With r2SCAN+rVV10, we obtain for BiSbO₇Se (space group R3̄, #148) a unit cell volume (hexagonal axes) of 858.0 Å³ and a number of formula units Z of 6.

Calculations on ZnIn5O8 (space group F-43m) with r2SCAN+rVV10 yield a unit-cell volume (56 atoms) of 746.5 Å³ and a volume per atom of 13.33 Å³.

With DFT-r2SCAN, we obtain for SiGe₃ (space group P3m1, #156) a unit cell volume of 176.2 Å³ and a number of formula units Z of 2.

With DFT-PBEsol, we obtain for NaCl-type BiLa a cell volume (8 atoms) of 282.1 Å³.

Calculations on AlGaIn₂P₄ (space group Pmm2, #25) with DFT-r2SCAN yield a volume of the unit cell of 183.7 Å³ and a number of formula units Z of 1.

With EAM (force field), we obtain for TiCu2Al (space group Fm-3m) a unit cell volume (Z = 4) of 232.1 Å³.

With TM, we obtain for ZnCuMg₄ (space group I422, #97) a unit-cell volume (12 atoms) of 217.7 Å³.

Calculations on VNbO4 (space group Cmmm) with DFT-PBEsol yield a unit cell volume of 129.1 Å³ and a number of atoms in the cell of 12.

With SevenNet-l3i5 (machine-learned potential), we obtain for ordered Hf₀.₂₅Zr₀.₂₅Ti₀.₅O₂ (space group P422, #89) a volume of the conventional unit cell (12 atoms) of 128.7 Å³.

Calculations on FeTcTh₂ (space group Amm2, #38) with DFT-r2SCAN yield a unit cell volume of 184.6 Å³, a number of formula units Z of 2 and a volume per atom of 23.08 Å³.

Calculations on AgRb₂PS₄ (space group P1̄, #2) with r2SCAN+rVV10 yield a unit cell volume (16 atoms) of 426.1 Å³.

With DFT-HSE06, we obtain for Dy₂O₂Te (space group I4/mmm, #139) a volume of the conventional unit cell of 190.3 Å³, a number of formula units Z of 2 and a volume per atom of 19.03 Å³.

Calculations on Zn₃Zr (space group P6₃/mmc, #194) with DFT-r2SCAN yield a cell volume of 128.1 Å³ and a number of formula units Z of 2.

With DFT-PBEsol, we obtain for K₃BrI₂ (space group P3̄m1, #164) a unit cell volume of 242.2 Å³ and a number of atoms in the cell of 6.

Calculations on In₂Cu₂TeS₃ (space group C2, #5) with DFT-r2SCAN yield a unit-cell volume of 371.8 Å³ and a number of formula units Z of 2.

With DFT-r2SCAN, we obtain for NaV2O5 (space group Pmmn) a volume of the conventional unit cell of 194.7 Å³ and a number of formula units Z of 2.

Calculations on SiSn (space group P6̄m2, #187) with GFN1-xTB (tight binding) yield a unit-cell volume of 109.0 Å³ and a number of formula units Z of 2.

With DFT-PBE, we obtain for Pr2Co2Al (space group C2/c) a volume of the unit cell (Z = 4) of 407.6 Å³.

With DFT-r2SCAN, we obtain for Ir₅Co₄ (space group Immm, #71) a unit cell volume of 231.7 Å³, a number of formula units Z of 2 and a volume per atom of 12.87 Å³.

Calculations on Sc2RuAl3 (space group P63/mmc) with DFT-r2SCAN yield a unit-cell volume (12 atoms) of 205.8 Å³.

Calculations on ZnHf₂ (space group I4/mmm, #139) with DFT (LDA) yield a unit cell volume (Z = 2) of 108.8 Å³.

Calculations on Ag₂Pd₅Sc (space group I4/mmm, #139) with r2SCAN+D3(BJ) yield a unit cell volume (16 atoms) of 249.1 Å³ and a volume per atom of 15.57 Å³.

Calculations on Ta5Ti3C4 (space group Cm) with GAM yield a volume of the unit cell of 319.3 Å³ and a number of atoms in the cell of 24.

With DFT-r2SCAN, we obtain for AlTiSi (space group Cmcm, #63) a unit cell volume (12 atoms) of 178.4 Å³.

With r2SCANh, we obtain for Mo₃Li₂Se₄ (space group P1, #1) a unit-cell volume (18 atoms) of 335.7 Å³ and a volume per atom of 18.65 Å³.

Calculations on Al₃YSe₆ (space group P1, #1) with r2SCAN+rVV10 yield a unit cell volume (Z = 8) of 2078 Å³.

With DFT-r2SCAN, we obtain for NbAl₃O₆ (space group P1, #1) a unit cell volume of 591.0 Å³ and a number of atoms in the cell of 60.

Calculations on Si3GePd2 (space group F222) with PET-OMat-S (machine-learned potential) (remark: doubtful: it relaxed to a cell whose proportions differ from the given one's by over 8%) yield a volume of the unit cell (24 atoms) of 380.0 Å³.

Calculations on Bi₂OSCl₂ (space group P4̄m2, #115) with PBE+D3(BJ) yield a volume of the conventional unit cell of 130.0 Å³ and a number of atoms in the cell of 6.

Calculations on Si2N3H (space group Cmc21) with DFT-r2SCAN yield a unit cell volume (Z = 4) of 240.2 Å³.

With DFT-r2SCAN, we obtain for Ga₄La₅ (space group C2/m, #12) a unit-cell volume of 514.9 Å³ and a number of formula units Z of 2.

Calculations on PdAgNi₂Ti₈ (space group I4/mmm, #139) with EAM (force field) yield a volume of the conventional unit cell of 394.5 Å³ and a number of atoms in the cell of 24.